Computed values

According to r2SCAN+rVV10 with HSE06 band edges, N substituting for Ge (N$_\text{Ge}$) in Sr$_{2}$AlGeP (P2$_{1}$/m, No. 11) has a no. of unpaired electrons for defect charge +1 of 0.00, a no. of unpaired electrons for defect charge 0 of 1 and a no. of unpaired electrons for defect charge -1 of 0.00.

According to r2SCAN+SOC, AgCuS (silver copper sulfide) (Cmcm, No. 63) (remark: The undoped crystal's own electrons and holes change the coefficient by 10 μV/K or more up to 10¹⁹ per cm³ at 600 K and up to 10²⁰ at 900 K, and the second set's often at heavier doping and lower temperature too. Those values, of which some even have their sign reversed, hang on the gap, and on giving electrons and holes the same relaxation time. r2SCAN usually makes a gap too narrow. HSE06 gives these bands a gap of 1.03 eV) has an intrinsic S$_{aa}$(300 K) of 506 μV/K, an intrinsic S$_{aa}$(600 K) of 132 μV/K and an intrinsic S$_{aa}$(900 K) of 23 μV/K.

At the r2SCAN+rVV10 level, scheelite-type ZrGeO$_{4}$(001)/orthorhombic ScAlO$_{3}$(100) shows a work per unit area to separate the interface into two free surfaces of 1.56 J/m^2, a shortest interatomic distance across the interface of 1.92 Å and an interfacial dipole energy of 0.14 eV.

According to r2SCAN, ScZrTi2P2 (I4mm) has an avg. Bader charge (Sc) of 1.49 e, an avg. Bader charge (Zr) of 1.25 e, an avg. Bader charge (Ti) of 0.72 e and an avg. Bader charge (P) of -2.09 e.

According to r2SCAN+SOC, ScCo$_{4}$Zn$_{8}$ (I4/mmm, No. 139) has a cobalt orbital moment m$_{orb}$ for S ∥ c of 0.062 Bohr magnetons, a m$_{orb}$(Sc) for M ∥ a of 0.001 Bohr magnetons and a m$_{orb}$(Co) for M ∥ a of 0.068 Bohr magnetons.

According to r2SCAN+rVV10 shifted to the HSE06 gap, InAsS$_{3}$ (Cmc2$_{1}$, No. 36) has a long-wavelength index of refraction of 3.14, an ion-clamped dielectric constant of 9.84, a 589 nm refractive index of 3.77, a long-wavelength birefringence of 0.281, a birefringence Δn at 589 nm of 0.363 and a photon energy at which the direct absorption coefficient reaches 1 μm⁻¹ of 2.12 eV.

At the HSE06 level, LiUTiSe$_{4}$ (Imma, No. 74) shows a calculated E$_{g}$ (direct) of 1.31 eV.

At the r2SCAN+rVV10 level, (Al$_{2}$O$_{3}$)$_{0.515}$(HfO$_{2}$)$_{0.288}$(SiO$_{2}$)$_{0.197}$ glass (remark: a learned potential made the glass) shows a clamped-ion relative permittivity of 3.00 and a total static dielectric constant of 9.15.